Computed values

When a random alloy of InSb0.933N0.067 (F-43m) is calculated with DFT-HSE06, the theoretical SOC-corrected band gap is 0.00 eV.

When BiLiNa2Cl6 (R3, rhombohedral) is calculated with r²SCAN+rVV10, the effective hole mass parallel to the ab plane is 9.1 mₑ and the hole effective mass along the c axis is 5.6 mₑ.

When Ag3YS3 (R-3, rhombohedral) is calculated with DFT-HSE06, the high-frequency dielectric constant is 6.82, the real part of the refractive index is 2.61, the birefringence δ is 0.049, the normal-incidence reflectivity from ε_∞ is 0.199 and the electronic contribution to the polarizability is 23.7 Å³ per formula unit.

When AuInAl (P4/nmm) is calculated with DFT-r2SCAN, the ⟨q_Bader⟩(Au) is -2.34 e, the ⟨q_Bader⟩(In) is 0.47 e and the ⟨q_Bader⟩(Al) is 1.87 e.

We ran DFT-r2SCAN on La6Ag5Al (Cmmm) and found that its ρλ along the worst axis is 21.4 ×10⁻¹⁶ Ω m².

When In4N3P (Cm, monoclinic) ((001)-plane biaxial strain: +2.4%) is calculated with DFT-PBEsol, the total energy per atom referenced to zero strain is 9.945 meV/atom and the direction-averaged in-plane stress σ_ip (positive for tension) is 3.958 GPa.

We ran r²SCAN+rVV10 on a P(Se) center in PdPtTe2Se2 (P2_1/c, monoclinic) (1 out of 8) (remark: doubtful) and found that its ΔE_sub is 0.15 eV.

When the ordered MgSnAs0.5P1.5 (11-1) surface (C2, monoclinic) (outermost layer MgSnP2, subsurface MgSnAsP, from the bulk band edges) is calculated with r²SCAN+rVV10, the surface electron affinity is 4.04 eV.

When Al2GeAs (P-4m2) is calculated with r²SCAN, from the Fermi surface, the mean free-carrier plasma frequency ω_pl is 4.24 eV.

We ran r²SCAN with HSE06 band edges on YCu2 deposited on ZnO (000-1) (remark: this method failed its lab check) and found that its Schottky barrier height for electrons is -0.40 eV and its Schottky barrier height for holes is 2.90 eV.

We ran r²SCAN+rVV10 on cubic CdS (110) on Cs2PtCl6 (110) and found that its work of separation per unit area is 0.205 J/m^2, its shortest interfacial contact distance is 2.72 Å and its interfacial dipole energy is -0.0420 eV.

When the Ti2NiS4 (20-1) surface (C2/m, monoclinic) (outermost layer S, subsurface Ti) is calculated with DFT-r2SCAN, the vertical relaxation of surface sulfur (negative towards the centre of the slab) is 0.07 Å.

When La2SiO5 (010) on In4Te3 (010) is calculated with r²SCAN+rVV10, the work of separation per unit area is 0.52 J/m^2, the shortest interfacial contact distance is 2.17 Å and the interfacial dipole energy is -1.30 eV.

We ran r²SCAN+rVV10 on the ordered Hg0.5Cd0.5Te (11-20) surface (P3m1, trigonal) (outermost layer HgCdTe2, subsurface HgCdTe2, from the bulk band edges) and found that its surface electron affinity is 4.95 eV.

When NdMnGe (P4/nmm) is calculated with DFT-r2SCAN (remark: 4f moments left out), the normalized volume derivative of the magnetic moment, (V/M)(dM/dV) is 0.43 and the incompressibility K is 75.9 GPa.

We ran r²SCAN + spin-orbit coupling on holes in ScGe2TaO8 (I-4m2) and found that its largest ratio of power factor to scattering time at 300 K is 17 ×10¹⁰ W/(m K² s), its largest ratio of power factor to scattering time at 600 K is 39 ×10¹⁰ W/(m K² s) and its largest ratio of power factor to scattering time at 900 K is 48 ×10¹⁰ W/(m K² s).